Simulation summary

MnIrSn (space group F-43m) by MS2 -> spin magnetic moment of Mn 3.76 μ_B
MnSO4 (space group Cmcm) by PBE+D3 (remark: D3 may have made this false) -> spin magnetic moment of Mn 4.11 μ_B; vs experimental value: ordered moment = 4.8 μB (orthorhombic, for Mn, 4.2 K)